r2SCAN predicts that tetragonal Mn2AlZn intermetallic (space group P4/mmm, #123) (remark: other calculations of this phase find no net moment) has a magnetic moment per formula unit of 6.10 μB.
r²SCAN+rVV10 gives Li4NbSe2Cl3 (space group P63/mmc) a total magnetic moment of 0.00 μB per formula unit.
r²SCAN+rVV10 predicts that tetragonal PrSF (space group P4/nmm, #129) (remark: 4f moments left out) has a total magnetic moment per formula unit of 0.00 μ_B.
r2SCAN predicts that trigonal rubidium gallium molybdenum oxide RbGaMo2O8 (space group P-3, #147) has a magnetic moment of 0.00 μB/formula unit.
r2SCAN gives orthorhombic CaLaGa3 intermetallic (space group Cmcm, #63) a total spin moment per formula unit of 0.00 μB.
r2SCAN predicts that V6MnFe (space group Pm-3) has a total spin moment per formula unit of 1.67 μB.
r2SCAN gives tetragonal VOsPt2 intermetallic (space group P4/mmm, #123) (remark: another spin order may be lower) a net magnetic moment of 0.52 μB/formula unit.
rev-vdW-DF2 gives rhombohedral calcium indium arsenide CaIn2As2 (space group R-3m, #166) a net magnetic moment of 0.00 μB/formula unit.
r2SCAN predicts that tetragonal cobalt manganese nitride CoMn4N4 (space group I4/mmm, #139) (remark: the magnetic order is undecided) has a total magnetic moment of 1.00 μB per formula unit.
rev-vdW-DF2 gives cubic iridium germanide IrGe2 (space group Fm-3m, #225) a total magnetic moment per formula unit of 0.00 μ_B.
r2SCAN gives CrAl3 (space group P63/mmc) (remark: another spin order may be lower) a net moment per formula unit of 2.99 μB.
r²SCAN+rVV10 gives orthorhombic Cs2PbBi2 intermetallic (space group Ibam, #72) a total spin moment of 0.00 μB/formula unit.
r²SCAN+U gives henmilite (Ca2Cu[B(OH)4]2(OH)4) a magnetic moment of 0.00 μB per formula unit.
r²SCAN+rVV10 predicts that tetragonal barium strontium iodide BaSrI4 (space group P4/mmm, #123) has a total magnetic moment of 0.00 μB per formula unit.
r²SCAN+U predicts that orthorhombic yttrium chromium vanadium oxide Y2CrVO8 (space group F222, #22) has a total spin moment of 1.00 μB/formula unit.
PBEsol gives monoclinic indium manganese iodide InMnI3 (space group C2/m, #12) (remark: not the ground state) a magnetic moment of 5.0 μB per formula unit.